Computed values

[DFT (r2SCAN)] Zr3Cu5 [Cmcm]: unit-cell volume = 510.4 Å³, number of formula units Z = 4
[SCAN] Al4As2PSb [Pm, no. 6]: unit cell volume = 189.7 Å³, number of formula units Z = 1
[PET-OMat-S (machine-learned potential)] Ga3Mn2 [P-3m1, no. 164]: volume of the conventional unit cell = 77.74 Å³, number of atoms in the cell = 5
[PET-MAD-S 1.6 (machine-learned potential)] Sb2SrZn2 [P-3m1, no. 164]: unit-cell volume = 135.9 Å³, number of atoms in the cell = 5, volume per atom = 27.18 Å³
[MACE-MPA-0+D3(BJ) (machine-learned potential)] wolframite-type GaTaO4 [P2/c]: unit cell volume = 129.6 Å³, number of formula units Z = 2
[DFT (PBE)] GeSe2 [Fdd2]: cell volume (72 atoms) = 2434 Å³
[DFT (PBEsol)] AsO8PTl6 [P3, no. 143]: unit cell volume (Z = 1) = 324.0 Å³
[DFT (r2SCAN)] Ge2Rh2Y [I4/mmm, no. 139]: unit cell volume (Z = 2) = 174.0 Å³